Computed values

Compound	Space group	Method	Occupation n_6p per Bi atom	Band center ε_6p − E$_F$ of occupied Bi states [eV]
Ag3 Ba1 Bi2	C2/m, No. 12	r2SCAN+rVV10	4.2	-2.49